According to r2SCAN, ZrTiRu (space group Cmcm) has a unit cell volume of 206.9 Å³ and a number of atoms in the cell of 12.
At the PET-OMat-S (machine-learned potential) level, rock-salt NbC (space group Fm-3m) shows a volume of the unit cell of 91.40 Å³ and a number of formula units Z of 4.
According to r2SCAN, triclinic Ga<sub>2</sub>Al<sub>4</sub>CrV<sub>4</sub>SiO<sub>24</sub> (space group P1, #1) has a volume of the conventional unit cell of 421.9 Å³, a number of formula units Z of 1 and a volume per atom of 11.72 Å³.
At the PBEsol+D3(BJ) level, cubic SrAlF<sub>6</sub> (space group Fm-3m, #225) shows a cell volume (Z = 4) of 589.5 Å³ and a volume per atom of 18.42 Å³.
According to HSE06, rhombohedral CuTaO<sub>3</sub> (space group R-3c, #167) has a unit-cell volume (hexagonal axes) of 331.5 Å³, a number of atoms in the cell of 30 and a volume per atom of 11.05 Å³.
According to r2SCAN, monoclinic Sr<sub>3</sub>Nb<sub>2</sub>As<sub>4</sub> (space group C2/m, #12) has a unit cell volume (Z = 2) of 484.7 Å³ and a volume per atom of 26.93 Å³.
At the r2SCAN level, BiCuCl4 (space group P21/c) shows a unit-cell volume of 666.2 Å³ and a number of formula units Z of 4.
At the PBEsol level, hexagonal cadmium telluride (space group P6<sub>4</sub>22, #181) (remark: doubtful) shows a cell volume V of 182.2 Å³, a number of formula units Z of 3 and a volume per atom of 30.36 Å³.
According to r2SCAN, Na9LuSi4S12 (space group C2) has a volume of the conventional unit cell (52 atoms) of 1102 Å³.
According to PBEsol, Ca2PbSnO6 (space group I4/m) has a unit cell volume (Z = 2) of 265.8 Å³.
At the HSE06 level, CsLiZrF6 (space group P312) shows a unit cell volume (Z = 1) of 171.1 Å³ and a volume per atom of 19.01 Å³.
According to r2SCAN, monoclinic La<sub>2</sub>NSeF (space group C2/m, #12) has a unit cell volume (20 atoms) of 442.4 Å³.
At the PET-OMat-S (machine-learned potential) level, orthorhombic Ti<sub>3</sub>C (space group Immm, #71) shows a unit cell volume of 116.8 Å³ and a number of atoms in the cell of 8.
According to PBEsol, orthorhombic MgGa<sub>2</sub>GeN<sub>4</sub> (space group Amm2, #38) (remark: doubtful: it relaxed to a cell whose proportions differ from the given one's by over 8%) has a cell volume V of 186.6 Å³, a number of formula units Z of 2 and a volume per atom of 11.66 Å³.
According to PET-OMat-S (machine-learned potential), trigonal Y<sub>2</sub>Rh<sub>4</sub>In<sub>3</sub> (space group P-3m1, #164) has a cell volume V (Z = 1) of 171.9 Å³.
According to r2SCAN, tetragonal Sr<sub>2</sub>Pt<sub>4</sub>GaSb<sub>3</sub> (space group P-4m2, #115) has a volume of the unit cell (Z = 1) of 223.7 Å³ and a volume per atom of 22.37 Å³.
According to r2SCAN+U+rVV10, trigonal Ti<sub>2</sub>SnO<sub>6</sub> (space group P-31m, #162) has a unit cell volume of 96.39 Å³ and a number of formula units Z of 1.
According to r2SCAN, monoclinic HfZrC (space group C2/m, #12) has a cell volume V of 203.5 Å³ and a number of atoms in the cell of 12.
According to rev-vdW-DF2, trigonal Sn<sub>2</sub>VSe<sub>4</sub>Te<sub>2</sub> (space group P3m1, #156) has a conventional cell volume of 229.2 Å³ and a number of formula units Z of 1.
According to PBE, tetragonal Li<sub>2</sub>NiAl<sub>3</sub> (space group P4/mmm, #123) has a cell volume V (6 atoms) of 83.58 Å³.
At the r2SCAN level, orthorhombic Zr<sub>2</sub>Cu<sub>2</sub>Ga<sub>3</sub> (space group Cmcm, #63) shows a cell volume V of 457.0 Å³, a number of formula units Z of 4 and a volume per atom of 16.32 Å³.
At the PET-OMat-S (machine-learned potential) level, monoclinic FeOs<sub>2</sub>RuAl<sub>8</sub> (space group Pm, #6) shows a conventional cell volume (Z = 1) of 167.3 Å³.
According to PBEsol, hexagonal LaPd<sub>2</sub>Ga<sub>3</sub> (space group P6/mmm, #191) has a cell volume V of 107.5 Å³ and a number of formula units Z of 1.
At the PBE level, rhombohedral PbMgSe<sub>2</sub> (space group R-3m, #166) shows a unit cell volume (hexagonal axes, Z = 3) of 304.7 Å³.